{"compound": "Cs2GdO4Y", "space_group": "P-3m1", "method": "r²SCAN", "E(VB) − E(VB−1) in the spin channel of the valence-band maximum [eV]": 0.00}
{"compound": "AgF6IrNi", "space_group": "P-31c", "method": "r2SCAN+U", "E(VB) − E(VB−1) in the spin channel of the valence-band maximum [eV]": 0.00}